Cm2Sb (I4/mmm) by r2SCAN+rVV10 -> energy above the convex hull 0.0 meV per atom, cohesive energy of the solid 4.55 eV/atom, density of states at the Fermi level 0.63 per eV per atom, γ_band 1.79 ×10⁻⁴ k_B/K per atom, theoretical density 11.65 g/cm3, total moment μ_tot 15.71 μB per formula unit
Sn2Ga9In (P4/mmm, tetragonal) by r2SCAN -> energy above the convex hull 158 meV per atom, cohesive energy of the solid 2.71 eV/atom, density of states at the Fermi level 0.36 per eV per atom, γ_band 10.2 mJ/(mol K²), theoretical density 6.60 g/cm3, formation energy with SOC 0.160 eV/atom
AuCuPtPd (P4mm, tetragonal) by r2SCAN -> energy above the convex hull 43 meV per atom, cohesive energy of the solid 4.38 eV/atom, density of states at the Fermi level 0.59 per eV per atom, γ_band 5.56 mJ/(mol K²), theoretical density 15.78 g/cm3, formation energy with SOC -0.108 eV/atom
MgNi3Sn3 (R-3) by r2SCAN -> energy above the convex hull 78 meV per atom, cohesive energy of the solid 3.80 eV/atom, density of states at the Fermi level 0.32 per eV per atom, γ_band 5.32 mJ/(mol K²), theoretical density 7.36 g/cm3, formation energy with SOC -0.157 eV/atom
Zr2Te (Pnma, orthorhombic) by r2SCAN -> energy above the convex hull 1 meV per atom, cohesive energy of the solid 5.29 eV/atom, density of states at the Fermi level 0.63 per eV per atom, γ_band 4.47 mJ/(mol K²), theoretical density 7.45 g/cm3, formation energy with SOC -0.734 eV/atom
SnAl3RuNi4La6 (P-6m2, hexagonal) by r2SCAN -> energy above the convex hull 36 meV per atom, cohesive energy of the solid 4.70 eV/atom, density of states at the Fermi level 0.87 per eV per atom, γ_band 30.7 mJ/(mol K²), theoretical density 6.67 g/cm3, formation energy with SOC -0.529 eV/atom
Zn12Ba (I4/mmm, tetragonal) by r2SCAN -> energy above the convex hull 109 meV per atom, cohesive energy of the solid 1.62 eV/atom, density of states at the Fermi level 0.27 per eV per atom, γ_band 8.2 mJ/(mol K²), theoretical density 7.09 g/cm3
ZnAu3Ca6 (P21/m, monoclinic) by r2SCAN -> energy above the convex hull 79 meV per atom, cohesive energy of the solid 2.97 eV/atom, density of states at the Fermi level 0.62 per eV per atom, γ_band 14.7 mJ/(mol K²), theoretical density 5.11 g/cm3, formation energy with SOC -0.553 eV/atom
Bi2Hg (P-3m1, trigonal) by r2SCAN+rVV10 -> energy above the convex hull 59 meV per atom, cohesive energy of the solid 1.89 eV/atom, density of states at the Fermi level 0.28 per eV per atom, γ_band 2.01 mJ/(mol K²), theoretical density 10.68 g/cm3, formation energy with SOC 0.061 eV/atom
AuNb5Ti6 (Immm, orthorhombic) by r2SCAN -> energy above the convex hull 88 meV per atom, cohesive energy of the solid 5.35 eV/atom, density of states at the Fermi level 1.38 per eV per atom, γ_band 39.0 mJ/(mol K²), theoretical density 7.62 g/cm3, formation energy with SOC -0.052 eV/atom
Sr2Ba7 (P-62m, hexagonal) by r2SCAN -> energy above the convex hull 7 meV per atom, cohesive energy of the solid 2.00 eV/atom, density of states at the Fermi level 1.01 per eV per atom, γ_band 21.51 mJ/(mol K²), theoretical density 3.27 g/cm3
CoCrV2 (P4/mmm, tetragonal) by r2SCAN -> energy above the convex hull 42 meV per atom, cohesive energy of the solid 4.47 eV/atom, density of states at the Fermi level 0.77 per eV per atom, γ_band 7.28 mJ/(mol K²), theoretical density 7.27 g/cm3
Nb4W3 (R-3m) by r2SCAN -> energy above the convex hull 6 meV per atom, cohesive energy of the solid 7.13 eV/atom, density of states at the Fermi level 0.81 per eV per atom, γ_band 13.30 mJ/(mol K²), theoretical density 12.95 g/cm3, formation energy with SOC -0.033 eV/atom
AgRh(PO4)2 (P-1) by r2SCAN -> energy above the convex hull 25 meV per atom, cohesive energy of the solid 4.73 eV/atom, density of states at the Fermi level 0.23 per eV per atom, γ_band 6.5 mJ/(mol K²), theoretical density 4.60 g/cm3
Fe3Mn2V4 (P-3m1, trigonal) by r2SCAN -> energy above the convex hull 40 meV per atom, cohesive energy of the solid 4.47 eV/atom, density of states at the Fermi level 0.46 per eV per atom, γ_band 9.90 mJ/(mol K²), theoretical density 6.89 g/cm3
TiPt14Cu (P4/mmm) by r2SCAN -> energy above the convex hull 37 meV per atom, cohesive energy of the solid 5.78 eV/atom, density of states at the Fermi level 1.14 per eV per atom, γ_band 43.0 mJ/(mol K²), theoretical density 19.64 g/cm3, formation energy with SOC -0.266 eV/atom
Co2AlSi2 (P-3m1) by r2SCAN -> energy above the convex hull 31 meV per atom, cohesive energy of the solid 4.93 eV/atom, density of states at the Fermi level 0.28 per eV per atom, γ_band 3.30 mJ/(mol K²), theoretical density 5.55 g/cm3
BaPd3Si2 (P6/mmm) by r2SCAN -> energy above the convex hull 88 meV per atom, cohesive energy of the solid 4.61 eV/atom, density of states at the Fermi level 0.59 per eV per atom, γ_band 8.40 mJ/(mol K²), theoretical density 7.55 g/cm3
InRuSc3 (Fmmm, orthorhombic) by r2SCAN -> energy above the convex hull 88 meV per atom, cohesive energy of the solid 4.62 eV/atom, density of states at the Fermi level 0.56 per eV per atom, γ_band 6.60 mJ/(mol K²), theoretical density 5.47 g/cm3
Ga4PtRh7 (P-1, triclinic) by r2SCAN -> energy above the convex hull 88 meV per atom, cohesive energy of the solid 5.01 eV/atom, density of states at the Fermi level 0.70 per eV per atom, γ_band 19.7 mJ/(mol K²), theoretical density 11.81 g/cm3, formation energy with SOC -0.412 eV/atom
Al3CuZr2 (P63/mmc, hexagonal) by r2SCAN -> energy above the convex hull 0.0 meV per atom, cohesive energy of the solid 4.91 eV/atom, density of states at the Fermi level 0.48 per eV per atom, γ_band 6.78 mJ/(mol K²), theoretical density 5.36 g/cm3
Sn3Ir2RuMg3 (P-62m, hexagonal) by r2SCAN -> energy above the convex hull 49 meV per atom, cohesive energy of the solid 4.26 eV/atom, density of states at the Fermi level 0.48 per eV per atom, γ_band 10.08 mJ/(mol K²), theoretical density 9.47 g/cm3, formation energy with SOC -0.307 eV/atom
Zn3Pt12Mo (P4/mmm, tetragonal) by r2SCAN -> energy above the convex hull 3 meV per atom, cohesive energy of the solid 5.26 eV/atom, density of states at the Fermi level 0.81 per eV per atom, γ_band 30.4 mJ/(mol K²), theoretical density 18.36 g/cm3, formation energy with SOC -0.344 eV/atom
Sn2Ga2Ba (I4/mmm, tetragonal) by r2SCAN -> energy above the convex hull 35 meV per atom, cohesive energy of the solid 3.28 eV/atom, density of states at the Fermi level 0.32 per eV per atom, γ_band 3.80 mJ/(mol K²), theoretical density 6.34 g/cm3, formation energy with SOC -0.429 eV/atom